First-principles data

We ran DFT (PBE) on A15 Mo3Ga and found that its unit cell volume (Z = 2) is 122.4 Å³.
We ran r2SCAN meta-GGA on Sn5Pb4Si [Cm] and found that its unit cell volume is 721.2 Å³ and its number of formula units Z is 2.
We ran SOGGA on Ta2AlW6Ti3 [Imm2] and found that its unit cell volume (24 atoms) is 381.4 Å³ and its volume per atom is 15.89 Å³.
When Cs3NbSe2Te2 [Fmm2] is calculated with r2SCAN meta-GGA, the unit cell volume is 1464 Å³ and the number of atoms in the cell is 32.
We ran r2SCAN+rVV10 on LiTl2CdCl5 [Cmc21] and found that its unit cell volume (Z = 4) is 932.4 Å³.
We ran rMS-RPBEl on Sc2PdAg [P4/mmm] and found that its unit cell volume is 77.00 Å³, its number of formula units Z is 1 and its volume per atom is 19.25 Å³.
We ran DFT (PBEsol) on TaW2 [Cmme] and found that its unit cell volume (Z = 4) is 194.9 Å³.
When HgCd3Se2Te2 [Cmm2] is calculated with r2SCAN meta-GGA, the unit cell volume is 513.1 Å³, the number of formula units Z is 2 and the volume per atom is 32.07 Å³.
We ran DFT-LDA on rock salt TiC and found that its unit cell volume (8 atoms) is 77.92 Å³.
When CuAlSnTe4 [I-4] is calculated with DFT (PBEsol), the unit cell volume (14 atoms) is 424.1 Å³ and the volume per atom is 30.29 Å³.
When SrAl2SnO6 [P4/mmm] is calculated with DFT (PBEsol), the unit cell volume (10 atoms) is 102.6 Å³.
We ran PET-OMat-S (machine-learned potential) on Mn5ZnGa4 [P4/mmm] and found that its unit cell volume is 135.3 Å³ and its number of formula units Z is 1.
When Cu2ZnGa2S5 [Cm] is calculated with SevenNet-l3i5 (machine-learned potential), the unit cell volume (20 atoms) is 386.4 Å³.
When BaHgAsH [P4/nmm] is calculated with HSE03 (remark: doubtful: it relaxed to a cell whose proportions differ from the given one's by over 8%), the unit cell volume is 185.0 Å³, the number of atoms in the cell is 8 and the volume per atom is 23.13 Å³.
When TiW3CN3 [Amm2] is calculated with HSE06 hybrid DFT, the unit cell volume (16 atoms) is 158.9 Å³.
When Zr2Co2Ni [Immm] is calculated with r2SCAN meta-GGA, the unit cell volume is 149.0 Å³, the number of atoms in the cell is 10 and the volume per atom is 14.90 Å³.
We ran PET-MAD-S 1.6 (machine-learned potential) on Ga2Al2Sb3As [R3m] and found that its unit cell volume (hexagonal axes, 24 atoms) is 660.3 Å³.
We ran r2SCAN meta-GGA on Cd3SbI3 [Pm-3m] and found that its unit cell volume is 228.2 Å³ and its number of atoms in the cell is 7.
We ran SevenNet-0 (machine-learned potential) on MoRu5 [Cmmm] and found that its unit cell volume (Z = 2) is 171.9 Å³.
We ran PET-OMat-S+D3(BJ) (machine-learned potential) on CsNaMnH6 [F-43m] and found that its unit cell volume (Z = 4) is 576.2 Å³.
We ran SevenNet-0 (machine-learned potential) on PdNiSi2 [Pmm2] (remark: doubtful: it relaxed to a cell whose proportions differ from the given one's by over 8%) and found that its unit cell volume (12 atoms) is 156.7 Å³.
When Cu3V2O8 [P-1] is calculated with HISS, the unit cell volume (Z = 1) is 157.8 Å³.
We ran SevenNet-0 (machine-learned potential) on Mg3Y4Co2 [P2/m] and found that its unit cell volume is 215.7 Å³, its number of atoms in the cell is 9 and its volume per atom is 23.97 Å³.
We ran r2SCAN meta-GGA on Cu12Al4Ge3SiS20 [P1] and found that its unit cell volume is 726.4 Å³ and its number of formula units Z is 1.